Computed values

At the r²SCAN level, Ce6Pd6P17 in I-43m shows a mean Bader charge (Ce) of 1.69 e, a mean Bader charge (Pd) of -0.33 e and a mean Bader charge (P) of -0.48 e. According to r²SCAN, HfAu3 in I4/mmm has an interband ε2 (0.5 eV) of 42, an interband ε2 (0.75 eV) of 48, an interband ε2 (1 eV) of 34, an interband ε2 (1.25 eV) of 20, an interband ε2 (1.5 eV) of 15 and an interband ε2 (2 eV) of 13. At the r²SCAN level, the Nb-Zn-Al compound Nb2Zn3Al3 in Pmmm, orthorhombic shows an electrons per atom (filled shells, Nb 4d) of 5.0, a band centre from the Fermi level (filled shells, Nb 4d) of -2.65 eV, an electrons per atom (filled shells, Zn 3d) of 9.9, a band centre from the Fermi level (filled shells, Zn 3d) of -7.98 eV, an electrons per atom (filled shells, Al 3p) of 2.5 and a band centre from the Fermi level (filled shells, Al 3p) of -4.21 eV. According to r2SCAN+U, cobalt uranium oxide (CoU2O6) in P321, trigonal (absolute temperature 600 K) has a cubic forces at classical thermal displacements percent of harmonic of 21, a four phonon percent of heat carrying phonons scattering of 6 and a tunnelling percent of conductivity of 28. At the r2SCAN+rVV10 level, cubic TiC (100)/cubic SiC2N4 (100) (remark: this method failed a lab check: work of separation) shows a work of separation of 1.18 J/m². At the GGA-PBEsol level, ordered CuIn0.5Ga0.5SeS in Fmm2, orthorhombic (-1.5% strain applied along the [010] axis) shows a lowest optical phonon at the zone centre (negative if imaginary) of 57.52 cm⁻¹. According to r2SCAN+rVV10, YBi3O4Cl4 in Pmm2, orthorhombic has a formation energy of -2.01 eV/atom. At the r²SCAN level, monoclinic aluminium niobate shows a percent change of axes for 1 percent of volume (a) of 0.35, a percent change of axes for 1 percent of volume (b) of 0.31 and a percent change of axes for 1 percent of volume (c) of 0.32.